Calculated properties

When Rb3YU2Te6 (C2/m, monoclinic) is calculated with r2SCAN+rVV10, the calculated least direct gap is 0.38 eV.
We ran DFT-PBEsol on TiWGe2Si2 (F222, orthorhombic) (remark: without LO-TO splitting) and found that its highest zone-center phonon frequency is 379 cm⁻¹.
When Na8As2Po (Immm, orthorhombic) is calculated with r2SCAN+rVV10, the formation energy is -0.6 eV per atom.
We ran r2SCAN+U on the (001) Sr2MnMoO6 surface (P2_1/c, monoclinic) (O termination above 2 Sr, from the bulk band edges) and found that its surface ionization energy is 3.1 eV.
We ran HSE06+D3 on C2Cl16Si6 (P-1, triclinic) (at 4.5 GPa) and found that its mean electron effective mass is 0.97 electron masses.
When CuZnSi2O6 (C2/c, monoclinic) is calculated with r2SCAN+U, the formation energy is -2.3 eV per atom.
When Ag2MnF6 (C2/m, monoclinic) is calculated with optB86b-vdW, the net magnetic moment is 0.3 μB per atom.
When suolunite (Ca2Si2O5(OH)2·H2O) is calculated with DFT (r2SCAN), the energy above hull is 0.0 meV/atom, the cohesive energy is 5.29 eV/atom and the density is 2.72 g/cm³. Measurements on it find a density of 2.69 g/cm³ (suolunite, calculated from X-ray cell).
We ran hybrid DFT (HSE06) on the (101) rutile MnF2 surface (P4_2/mnm, tetragonal) (F termination above Mn, from the bulk band edges) and found that its surface ionization energy is 7.1 eV.
When Ge migration by the interstitial mechanism in AlAs (zinc-blende, charge +2) is calculated with RPA+ on r2SCAN's orbitals, the migration barrier (in all three dimensions) is 1.59 eV.
We ran r2SCAN+rVV10 on KCu2TaSe4 (Ama2, orthorhombic) and found that its electron mass (along a) is 0.77 m_e, its electron mass (along c) is 2.0 m_e and its electron mass (along b) is 14 m_e.
We ran r2SCAN+U on CsTl2UCl6 (R3) and found that its formation energy is -1.8 eV per atom.
When In4P3Sb (Amm2, orthorhombic) (+1.5% (100) biaxial strain) is calculated with DFT-PBEsol, the lowest optical phonon at the zone centre (negative if imaginary) is 35.19 cm⁻¹.
When Cs2Tl2PtO6 (C2/m, monoclinic) is calculated with DFT (r2SCAN), the electron density of states mass is 0.65 m_e, the effective density of conduction states at 300 K is 1.3e+19 per cm³, the distance to the next conduction band is 1.62 eV, the hole mass is 2.7 m_e, the hole density of states mass is 6.0 m_e and the effective density of valence states at 300 K is 3.7e+20 per cm³.
We ran DFT (r2SCAN) on Cs2RbPuO5 (Immm, orthorhombic) and found that its net magnetic moment is 0.0 μB per atom.
We ran r2SCAN+rVV10 on rock-salt PuBi and found that its nearest neighbours (Pu–Bi) is 3.23 Å.
When Li3MoBr8 (P2) is calculated with r2SCAN+U+rVV10, the formation energy is -1.1 eV per atom.
When SrS3O10 (P2_1/c, monoclinic) is calculated with DFT (r2SCAN), the electrons per atom (filled shells, S 3p) is 1.4, the band centre from the valence band top (filled shells, S 3p) is -6.45 eV, the electrons per atom (filled shells, O 2p) is 4.8 and the band centre from the valence band top (filled shells, O 2p) is -2.98 eV.
We ran DFT (r2SCAN) on ScWN3 (P2_1/m, monoclinic) and found that its bulk modulus is 142 GPa.
We ran DFT (r2SCAN) on Ba2Cu4USe6 (P2_1/c, monoclinic) and found that its energy above hull is 0.0 meV/atom, its cohesive energy is 4.34 eV/atom, its density is 6.69 g/cm³ and its formation energy with spin-orbit coupling is -1.243 eV/atom.
We ran DFT (r2SCAN) on Ca2Pd3Sn (R-3m) and found that its states at the Fermi level is 0.26 per eV per atom.
We ran hybrid DFT (HSE06) on ZrCoSi (Pnma) (-1.2% biaxial strain in the (010) plane) and found that its density of states within about 0.4 eV of the Fermi level is 0.463 states/eV per atom, its energy relative to the unstrained cell is 4.496 meV/atom and its mean in-plane stress, positive in tension is -4.277 GPa.
We ran DFT (r2SCAN) on Pb2UO5 (C2/c, monoclinic) and found that its energy above hull is 17 meV/atom, its cohesive energy is 5.47 eV/atom, its density is 9.09 g/cm³ and its formation energy with spin-orbit coupling is -2.260 eV/atom.
When NiAs-type NbS is calculated with DFT (r2SCAN), the colour CIELAB (L*) is 81, the colour CIELAB (a*) is 0.00, the colour CIELAB (b*) is 0.00 and the colour CIELAB (C*) is 1.